Calculations on Sc2HfZn3 (P-3m1) with r²SCAN (remark: metallic, and in good metals electrons carry most of the heat) yield a Pugh ratio (K/G) of 1.83, a longitudinal speed of sound of 4.82 km s⁻¹, a transverse acoustic velocity of 2.71 km s⁻¹, an average sound velocity of 3.01 km s⁻¹, a Debye characteristic temperature of 341 K and a κ_min of 0.82 W/mK.